Q: What does DFT (LDA) give for CoNiW2As4 [P-3m1]?
A: The volume of the conventional unit cell is 116.1 Å³, the number of atoms in the cell is 8 and the volume per atom is 14.51 Å³.

Q: What does DFT-r2SCAN give for ZrVGa [Cmcm]?
A: The volume of the conventional unit cell is 403.2 Å³ and the number of formula units Z is 8.

Q: What does DFT-r2SCAN give for CsNaPdH$_2$ [I4mm]?
A: The volume of the conventional unit cell (10 atoms) is 224.9 Å³.

Q: What does DFT-HSE06 give for BaGeAs$_2$O$_6$ [P$\bar{3}$m1]?
A: The volume of the conventional unit cell is 168.5 Å³, the number of formula units Z is 1 and the volume per atom is 16.85 Å³.

Q: What does DFT-r2SCAN give for NiAs-type BaO [P63/mmc]?
A: The volume of the conventional unit cell (4 atoms) is 82.24 Å³.

Task: estimate the r²SCAN+rVV10 result for Pd$_2$NiSi$_4$ [R$\bar{3}$m].
Answer: volume of the conventional unit cell (hexagonal axes) 308.3 Å³ and number of atoms in the cell 21

Q: What does revPBE give for GeTiO4 [Cmmm]?
A: The volume of the conventional unit cell (Z = 2) is 126.7 Å³.

Task: estimate the PET-MAD-S 1.6 (machine-learned potential) result for SrCaS2 [R-3m].
Answer: volume of the conventional unit cell (hexagonal axes) 304.7 Å³, number of atoms in the cell 12 and volume per atom 25.39 Å³

Task: estimate the DFT-r2SCAN result for BaCdW$_2$O$_8$ [I$\bar{4}$m2].
Answer: volume of the conventional unit cell (24 atoms) 405.1 Å³

Task: estimate the DFT-PBEsol result for CuRhAl$_3$ [P3m1].
Answer: volume of the conventional unit cell 74.84 Å³ and number of formula units Z 1

Q: What does r²SCAN+U+rVV10 give for WOF$_6$ [Cm]?
A: The volume of the conventional unit cell is 228.3 Å³ and the number of atoms in the cell is 16.

Task: estimate the DFT-PBEsol result for GePb$_5$C$_5$Sn [Cm].
Answer: volume of the conventional unit cell (24 atoms) 474.9 Å³